Computed values

When orthorhombic PtSn3Y (space group Cmmm) is calculated with r2SCAN, the plasma energy is 3.90 eV, the √⟨v_F²⟩ is 7.62 ×10⁵ m/s, the product of resistivity and mean free path is 26.1 ×10⁻¹⁶ Ω m², the minimum unscreened plasma frequency is 1.88 eV, the highest plasma frequency ω_p in any direction is 4.86 eV and the figure of merit ρλ along the optimal transport axis is 16.5 ×10⁻¹⁶ Ω m².

We ran r2SCAN+U on the (010) surface plane of orthorhombic Rb2UF6 (rubidium hexafluorouranate(IV)) (space group Cmcm) (terminated by 2 F over 2 Rb) and found that its specific surface energy is 0.30 J m-2.

When Sc3Rh2Ga3Ge (space group P-62m) is calculated with r2SCAN, the EFG V_zz (Sc) is 2.61 ×10²¹ V/m², the EFG asymmetry (Sc) is 0.15, the magnitude of the Sc quadrupole coupling constant is 13.9 MHz, the position of the highest-frequency peak in the scandium NQR spectrum is 2.97 MHz, the EFG V_zz (Rh) is 12.3 ×10²¹ V/m² and the EFG asymmetry (Rh) is 0.00.

We ran r2SCAN with HSE06 band edges on a Mg antisite on the Ca site in rhombohedral CaMgSe2 (space group R-3m) (Δμ at the growth limit of lowest defect ΔH_f) and found that its formation energy with the Fermi level at midgap is 0.08 eV.

When the (001) tetragonal Bi4F2OSr8 surface (space group I4/mmm) (terminated by Sr over Bi, from the bulk band edges) is calculated with r2SCAN+rVV10, the surface ionization potential is 3.12 eV.

We ran r2SCAN on CrZnO2 (space group R-3m) and found that its E_form is -1.71 eV per atom.

We ran r2SCAN on hexagonal Ga6LaPt4 (space group P-6m2) and found that its K_0 is 143 GPa.

We ran HSE06 on rhombohedral Al4As4CaCd7S8 (space group R3m) and found that its calculated energy band gap is 1.66 eV.

We ran r2SCAN on hexagonal GeMn2 (space group P-62m) and found that its K_0 is 123 GPa.

When cubic Rb4S12SrU3 (space group Im-3m) is calculated with r2SCAN+rVV10, the EFG V_zz (Rb) is 0.98 ×10²¹ V/m², the EFG asymmetry (Rb) is 0.00, the magnitude of the Rb quadrupole coupling constant is 3.15 MHz, the position of the highest-frequency peak in the rubidium NQR spectrum is 1.57 MHz and the EFG V_zz (Sr) is 0.00 ×10²¹ V/m².

We ran r2SCAN on orthorhombic HfHo2S5 (space group Pnma) and found that its CBM effective mass is 0.72 m_e.

When BaGeN2 (space group Cmce) is calculated with r2SCAN, the electron effective mass along [010] is 0.28 m_e, the electron effective mass along a is 0.38 m_e and the effective electron mass in the c direction is 0.49 m_e.

When cubic LiNiScSi (space group F-43m) ((001) biaxial strain, ε = +1.2%) is calculated with Hartree-Fock, the lowest zone-center optical phonon frequency (negative if imaginary) is 170.4 cm^-1.

We ran HSE06 on triclinic CdO7P2Yb (space group P-1) and found that its calculated energy band gap is 1.06 eV.

When the platinum(111)/Pb-terminated lead titanate (100) (tetragonal perovskite type) interface is calculated with r2SCAN+rVV10 with HSE06 band edges, the Schottky barrier Φ_n is 2.14 eV.

When a neutral Ge-site vacancy (next to 3 Au) in monoclinic Au5Ba4Ge3 (space group Cm) (36-atom supercell, elemental reference states) is calculated with HSE06 (remark: doubtful: it includes the strain energy of another functional's geometry), the formation energy is 1.14 eV.